DFT results

[self-consistent phonons (a learned potential corrected by r2SCAN, on DFT's structure as the potential relaxed it when warm)] AgGaTe2 (I-42d, no. 122): temperature above which the structure is dynamically stable by SCPH with a machine-learning potential corrected to r2SCAN = 0.0 K, anharmonicity measure σ^A at 300 K without zero-point motion (SCPH, r2SCAN-corrected potential) = 0.28, static frequency of the softest cell-doubling mode at 300 K (SCPH, r2SCAN-corrected potential) = 27 cm-1, static frequency of the lowest Γ-point optical phonon at 300 K from SCPH with an r2SCAN-corrected potential = 27 cm-1, static frequency of the lowest zone-center optical phonon, if polar, at 300 K (SCPH, r2SCAN-corrected potential) = 27 cm-1, SCPH lowest static phonon frequency of the superlattice at 300 K with an interatomic potential corrected to the r2SCAN level = 22 cm-1